Simulation summary

- hexagonal La$_2$O$_3$, Si–vacancy complex ($\mathrm{Si_{La}}$–$\mathrm{V_{O}}$): PBE0 E(3+/2+) - E$_{VBM}$ 4.16 eV, E(2+/+) - E$_{VBM}$ 4.39 eV, E(+/-) - E$_{VBM}$ 5.04 eV
- AlSbSe$_4$ (P2/m): DFT-LDA DOS within ~0.2 eV of E$_F$ 0.454 states/eV per atom
- Fd-3m Si(110) on P-421m BaSe3(100), fit 4: r²SCAN+rVV10 work of separation 1.27 J m-2, shortest distance across the interface 2.29 Å, dipole potential step across the interface 0.457 eV
- TlCoFe2Br8 (P1): r²SCAN+U+rVV10 computed smallest direct gap 1.05 eV, computed band gap including spin-orbit coupling 1.04 eV
- C$_8$H$_7$BrN$_2$ (P2$_1$/c): HSE06 hybrid DFT computed smallest direct gap 3.81 eV, computed band gap including spin-orbit coupling 3.81 eV
- C$_7$H$_{11}$MnN$_5$O$_7$ (P$\bar{1}$): r²SCAN+rVV10 nearest-neighbour O–H distance 0.97 Å, nearest-neighbour N–H distance 1.02 Å, nearest-neighbour C–H distance 1.08 Å, nearest-neighbour C–O distance 1.24 Å, nearest-neighbour C–N distance 1.33 Å, nearest-neighbour Mn–O distance 2.10 Å
- PtZr3S6Se2 (R-3m), +1.6% uniaxial strain along [0001]: HSE06 hybrid DFT computed smallest direct gap 1.248 eV, elastic strain energy 1.222 meV/atom, stress along the uniaxial loading direction (positive for tension) 1.116 GPa
- Pb2Ti3O8 (C2/m), interstitial O: r²SCAN+rVV10 with HSE06 band edges (remark: further charges may be stable) E(0/2-) - E$_{VBM}$ 0.82 eV, E$_{CBM}$ - E(0/2-) 2.00 eV
- Ca$_2$Ni$_3$RuAs$_4$ (P$\bar{4}$m2): r2SCAN meta-GGA net magnetic moment μ 0.07 μB/atom
- In6AlAs2Sb5 (Cm): HSE06 hybrid DFT computed smallest direct gap 0.395 eV
- Mn$_3$SnBr$_8$ (R$\bar{3}$m): HSE06 hybrid DFT computed smallest direct gap 3.56 eV, computed band gap including spin-orbit coupling 3.41 eV
- NaErS$_2$ (R$\bar{3}$m), substitutional Zr impurity at the Er site: r²SCAN with HSE06 band edges (remark: further charges may be stable) number of unpaired electrons outside 4f shells in charge state +1 0.00, number of unpaired electrons outside 4f shells in charge state 0 1
- α-PbF$_2$: DFT (PBEsol) computed smallest direct gap 4.450 eV [lab value: PbF2 (CaF2 type, Fm-3m): band gap 5.0 eV (approximate)]
- ZnGaAlSe$_4$ (I$\bar{4}$), free holes: HSE06 + spin-orbit coupling Seebeck coefficient at room temperature and a carrier concentration of 1e+18 cm⁻³ 530 uV/K, Seebeck coefficient at room temperature and a carrier concentration of 1e+19 cm⁻³ 339 uV/K, Seebeck coefficient at room temperature and a carrier concentration of 1e+20 cm⁻³ 177 uV/K, Seebeck coefficient at room temperature and a carrier concentration of 1e+21 cm⁻³ 69 uV/K
- WPd$_8$ (I4/mmm): r2SCAN meta-GGA orbital-resolved DOS at E$_F$ for W 5d (eV⁻¹ per W atom) 0.77, orbital-resolved DOS at E$_F$ for Pd 4d (eV⁻¹ per Pd atom) 0.53
- Nb$_3$Pt$_4$Ga$_2$ (C2/m): r2SCAN meta-GGA elastic modulus c$_{46}$ -20.4 GPa
- CaCrO$_4$ (I4$_1$/amd): r²SCAN+rVV10 modulus of elasticity in shear 31 GPa, Young's modulus (Y) 83 GPa
- CaAl2Se4 (I422): HSE06 hybrid DFT computed smallest direct gap 3.86 eV, computed band gap including spin-orbit coupling 3.72 eV
- BaGdCuSe$_3$ (Cmcm): r²SCAN+rVV10 m$_e$*[100] 0.38 m_e, electron effective mass along the b axis 0.83 m_e, m$_e$* along c 0.94 m_e
- ScIn(BO$_3$)$_2$ (R$\bar{3}$): r2SCAN meta-GGA r2SCAN-BTE phonon thermal conductivity at room temperature, maximised over all directions 14.70 W/(m K)
- glassy Ta$_{0.86}$Nb$_{0.14}$O$_{2.5}$: r²SCAN+rVV10 (remark: a learned potential made the glass) constant-volume specific heat (harmonic approximation, 500 K) 0.368 J/g·K, constant-volume specific heat (harmonic approximation, 600 K) 0.381 J/g·K
- Ca$_2$Zr$_3$O$_8$ (C2/m): r2SCAN meta-GGA Frohlich constant for electrons 3.14, e⁻ polaron binding energy 243 meV, effective mass of the electron polaron 2.4 m_e, average ħω_LO 75 meV
- BaMgSiSe$_4$ (P2$_1$/m): r²SCAN+rVV10 E_above_hull 78 meV/atom, cohesion energy 4.13 eV per atom, mass density 4.50 g/cm³
- VCoRhZn (F-43m): r2SCAN meta-GGA orbital-resolved DOS at E$_F$ for V 3d (eV⁻¹ per V atom) 0.84, orbital-resolved DOS at E$_F$ for Co 3d (eV⁻¹ per Co atom) 0.31, orbital-resolved DOS at E$_F$ for Rh 4d (eV⁻¹ per Rh atom) 0.31, orbital-resolved DOS at E$_F$ for Zn 3d (eV⁻¹ per Zn atom) 0.009